According to PBEsol+DMFT, B27 TiSi has a Sommerfeld coefficient γ of 1.352 mJ/(mol K²).

According to r²SCAN, HfZrIr6 (P4/mmm) has a ΔE_hull of 1 meV per atom, an atomisation energy per atom of 7.67 eV per atom, a DOS at the Fermi level of 0.65 per eV per atom, a γ_band of 12.32 mJ/(mol K²), a volumetric mass density of 19.19 g/cc and a spin-orbit-corrected formation energy per atom of -0.816 eV per atom.

According to r²SCAN, tetragonal Ta2RuRh (I4/mmm) has a ΔE_hull of 85 meV per atom, an atomisation energy per atom of 7.30 eV per atom, a DOS at the Fermi level of 1.02 per eV per atom, a γ_band of 9.64 mJ/(mol K²), a volumetric mass density of 14.95 g/cc and a spin-orbit-corrected formation energy per atom of -0.398 eV per atom.

At the r²SCAN level, orthorhombic Co4Pt (Imma) shows a ΔE_hull of 50 meV per atom, an atomisation energy per atom of 4.96 eV per atom, a DOS at the Fermi level of 0.63 per eV per atom, a γ_band of 7.45 mJ/(mol K²), a volumetric mass density of 12.05 g/cc and a spin-orbit-corrected formation energy per atom of -0.039 eV per atom.

At the r²SCAN level, rhombohedral Ni2CuGe4 (R-3m) shows a ΔE_hull of 59 meV per atom, an atomisation energy per atom of 4.19 eV per atom, a DOS at the Fermi level of 0.35 per eV per atom, a γ_band of 5.74 mJ/(mol K²) and a volumetric mass density of 7.57 g/cc.

At the PBEsol+DMFT level, hexagonal Co4PtNi (P-6m2) shows a Sommerfeld coefficient γ of 112.92 mJ/(mol K²).

At the PBEsol+DMFT level, monoclinic TiCu (P21/m) (in the unit cell of TiPt) shows a Sommerfeld coefficient γ of 10.376 mJ/(mol K²). When unstrained Cu0.5Ti0.5 (alloy, amorphous) is measured, the Sommerfeld coefficient is 4.24 mJ/(mol K²) (melt-spun ribbon, pulse calorimetry).

At the GGA-PBEsol level, monoclinic GaB3N4 (Cm) shows an average high-frequency dielectric constant of 5.055, an average linear thermal expansion coefficient at 300 K of 3.175 ×10⁻⁶ K⁻¹, a Grüneisen parameter at 300 K of 1.068, an isobaric heat capacity Cp at T = 300 K of 93.52 J/(mol K), a standard entropy at 298.15 K of 56.568 J/(mol K) and a long-wavelength refractive index n∞ averaged over polarisation directions of 2.248.

At the r²SCAN level, monoclinic Ag2Zn4Ga (C2/m) shows a ΔE_hull of 70 meV per atom, an atomisation energy per atom of 2.04 eV per atom, a DOS at the Fermi level of 0.23 per eV per atom, a γ_band of 3.71 mJ/(mol K²) and a volumetric mass density of 8.10 g/cc.

According to r²SCAN, tetragonal Zr2RhIr3Si4 (P-4m2) has a ΔE_hull of 26 meV per atom, an atomisation energy per atom of 6.70 eV per atom, a DOS at the Fermi level of 0.50 per eV per atom, a γ_band of 11.9 mJ/(mol K²), a volumetric mass density of 10.32 g/cc and a spin-orbit-corrected formation energy per atom of -1.004 eV per atom.

According to r²SCAN, cubic Cr4RhIr (F-43m) has a ΔE_hull of 219 meV per atom, an atomisation energy per atom of 4.33 eV per atom, a DOS at the Fermi level of 0.54 per eV per atom, a γ_band of 7.62 mJ/(mol K²), a volumetric mass density of 11.47 g/cc and a spin-orbit-corrected formation energy per atom of 0.086 eV per atom.

At the r²SCAN level, orthorhombic Y3Co6Ge5 (Pmmn) shows a ΔE_hull of 58 meV per atom, an atomisation energy per atom of 4.77 eV per atom, a DOS at the Fermi level of 0.41 per eV per atom, a γ_band of 13.4 mJ/(mol K²) and a volumetric mass density of 7.29 g/cc.

According to r²SCAN, cubic PrNi2 (Fd-3m) has a vibrational contribution to the entropy at 50 K of 13.2 J/(mol K), a vibrational contribution to the entropy at 100 K of 41.4 J/(mol K), a vibrational contribution to the entropy at 200 K of 84.6 J/(mol K), a vibrational contribution to the entropy at 298 K of 112.5 J/(mol K), a vibrational contribution to the entropy at 600 K of 163.8 J/(mol K) and a vibrational contribution to the entropy at 1000 K of 201.9 J/(mol K). Experiment gives PrNi2 (Fd-3m) a standard entropy of 136.58 J/(mol K) (298.15 K, heat capacity integration).

According to PBEsol+DMFT, cubic TiFeNiAl (F-43m) (biaxially strained by +1.5% in the (001) plane) has a Sommerfeld coefficient γ of 13.152 mJ/(mol K²).

At the r²SCAN level, monoclinic LaAu11Zn (C2/m) shows a ΔE_hull of 16 meV per atom, an atomisation energy per atom of 3.60 eV per atom, a DOS at the Fermi level of 0.27 per eV per atom, a γ_band of 8.5 mJ/(mol K²), a volumetric mass density of 15.99 g/cc and a spin-orbit-corrected formation energy per atom of -0.293 eV per atom.

According to r²SCAN, tetragonal ScRhPt6 (P4/mmm) has a ΔE_hull of 47 meV per atom, an atomisation energy per atom of 5.97 eV per atom, a DOS at the Fermi level of 0.97 per eV per atom, a γ_band of 18.32 mJ/(mol K²), a volumetric mass density of 17.73 g/cc and a spin-orbit-corrected formation energy per atom of -0.511 eV per atom.

At the PBEsol+DMFT level, orthorhombic WCrB2 (Amm2) shows a Sommerfeld coefficient γ of 6.852 mJ/(mol K²).

At the PBEsol+DMFT level, cubic Ni2In (Fd-3m) (in the unit cell of Cu2In) shows a Sommerfeld coefficient γ of 22.359 mJ/(mol K²).

At the PET-MAD, harmonic, at constant volume, on a structure that the potential relaxed and DFT didn't level, TiMo3Sn2 (P3m1) shows a lattice specific heat Cv at 298 K (harmonic phonons, ML potential) of 141.0 J/(mol K).

At the r²SCAN+DMFT at 600 K with a fixed double counting level, trigonal Co2AlSi2 (P3m1) (double counting: fixed, bands: r2scan, kelvin: 600) shows a magnetic-ion PDOS normalized to the total DOS at the poorer DMFT gap edge (0 when the gap is absent or determined by a wide band) of 0.00 % and an electronic heat capacity coefficient by DMFT of 3.5 mJ/(mol K²).

At the r²SCAN level, orthorhombic Ni3Pt3Ga2 (Pmmm) shows a ΔE_hull of 14 meV per atom, an atomisation energy per atom of 5.00 eV per atom, a DOS at the Fermi level of 0.45 per eV per atom, a γ_band of 8.48 mJ/(mol K²), a volumetric mass density of 14.2 g/cc and a spin-orbit-corrected formation energy per atom of -0.401 eV per atom.

At the r²SCAN, harmonic level, Y2WN4 (Pnma) shows a band-edge frequency ratio f_upper/f_lower of the first phononic bandgap calculated with r2SCAN (1 if no gap exists) of 1.3, a zero-point energy (r2SCAN) of 69.4 meV per atom and a S_vib(298 K, r2SCAN) of 140.7 J/(mol K).

According to r²SCAN+rVV10, non-crystalline (Ta2O5)0.449(BaO)0.217(ZrO2)0.188(GeO2)0.145 (remark: a learned potential made the glass) has a phonon entropy at 300 K of 2.54 k_B per atom and a ZPE of 69.5 meV per atom.

At the PBEsol+DMFT level, tetragonal Ti4NbCo5 (P4/mmm) shows a Sommerfeld coefficient γ of 48.89 mJ/(mol K²).